Computed values

SrCaPdAu (space group #216); r2SCAN; energy above hull 78 meV/atom; cohesive energy 3.53 eV/atom; states at Fermi level 0.54 per eV per atom; unenhanced Sommerfeld coefficient 5.08 mJ/(mol K²); density 7.27 g/cm³; formation energy with spin-orbit coupling -0.675 eV/atom
La2Rh3PtSi4 (space group P-4m2); r2SCAN; energy above hull 64 meV/atom; cohesive energy 5.94 eV/atom; states at Fermi level 0.54 per eV per atom; unenhanced Sommerfeld coefficient 12.7 mJ/(mol K²); density 8.40 g/cm³; formation energy with spin-orbit coupling -1.081 eV/atom
Ca3Pd2Si4 (space group #12); r2SCAN; energy above hull 97 meV/atom; cohesive energy 4.35 eV/atom; states at Fermi level 0.48 per eV per atom; unenhanced Sommerfeld coefficient 10.08 mJ/(mol K²); density 4.15 g/cm³
La8Ge3AsTe4 (space group #166); r2SCAN+rVV10; energy above hull 0.0 meV/atom; cohesive energy 5.31 eV/atom; states at Fermi level 0.20 per eV per atom; unenhanced Sommerfeld coefficient 7.5 mJ/(mol K²); density 6.16 g/cm³; formation energy with spin-orbit coupling -1.611 eV/atom
HfNb3Mn4 (space group #123); r2SCAN; energy above hull 107 meV/atom; cohesive energy 4.81 eV/atom; states at Fermi level 0.50 per eV per atom; unenhanced Sommerfeld coefficient 9.52 mJ/(mol K²); density 9.71 g/cm³; formation energy with spin-orbit coupling 0.009 eV/atom
TiV2Pt9 (space group #123); r2SCAN; energy above hull 0.0 meV/atom; cohesive energy 6.09 eV/atom; states at Fermi level 0.68 per eV per atom; unenhanced Sommerfeld coefficient 19.2 mJ/(mol K²); density 17.67 g/cm³; formation energy with spin-orbit coupling -0.638 eV/atom
MgPt2Au (space group #139); r2SCAN; energy above hull 77 meV/atom; cohesive energy 4.62 eV/atom; states at Fermi level 0.39 per eV per atom; unenhanced Sommerfeld coefficient 3.68 mJ/(mol K²); density 15.9 g/cm³; formation energy with spin-orbit coupling -0.482 eV/atom
Zr3Ni4Ge4 (space group Immm); r2SCAN; energy above hull 0.0 meV/atom; cohesive energy 5.41 eV/atom; states at Fermi level 0.28 per eV per atom; unenhanced Sommerfeld coefficient 7.4 mJ/(mol K²); density 8.06 g/cm³
NiPtCu3 (space group #62); r2SCAN; energy above hull 57 meV/atom; cohesive energy 4.47 eV/atom; states at Fermi level 0.59 per eV per atom; unenhanced Sommerfeld coefficient 7.00 mJ/(mol K²); density 12.18 g/cm³; formation energy with spin-orbit coupling -0.064 eV/atom
Pt2Se3 (space group #166); r2SCAN+rVV10; energy above hull 16 meV/atom; cohesive energy 4.47 eV/atom; states at Fermi level 0.24 per eV per atom; unenhanced Sommerfeld coefficient 2.85 mJ/(mol K²); density 10.29 g/cm³; formation energy with spin-orbit coupling -0.392 eV/atom
Am2Pd2Zn (space group Immm); r2SCAN; energy above hull 0.0 meV/atom; cohesive energy 3.49 eV/atom; states at Fermi level 0.62 per eV per atom; unenhanced Sommerfeld coefficient 7.35 mJ/(mol K²); density 11.6 g/cm³; formation energy with spin-orbit coupling -0.651 eV/atom
Sr8In3 (space group #2); r2SCAN; energy above hull 2 meV/atom; cohesive energy 2.33 eV/atom; states at Fermi level 0.21 per eV per atom; unenhanced Sommerfeld coefficient 5.5 mJ/(mol K²); density 3.86 g/cm³
HfNbZn4 (space group #216); r2SCAN; energy above hull 13 meV/atom; cohesive energy 3.36 eV/atom; states at Fermi level 0.51 per eV per atom; unenhanced Sommerfeld coefficient 7.20 mJ/(mol K²); density 9.55 g/cm³; formation energy with spin-orbit coupling -0.246 eV/atom
DyNi2P2 (space group #139); r2SCAN; energy above hull 0.0 meV/atom; states at Fermi level 0.30 per eV per atom; unenhanced Sommerfeld coefficient 3.55 mJ/(mol K²); density 8.20 g/cm³
Rh2VSi (space group #139); r2SCAN; energy above hull 32 meV/atom; cohesive energy 5.74 eV/atom; states at Fermi level 0.61 per eV per atom; unenhanced Sommerfeld coefficient 5.80 mJ/(mol K²); density 9.02 g/cm³
Ti5Co4Pd (space group #123); r2SCAN; energy above hull 21 meV/atom; cohesive energy 5.06 eV/atom; states at Fermi level 0.81 per eV per atom; unenhanced Sommerfeld coefficient 19.2 mJ/(mol K²); density 6.99 g/cm³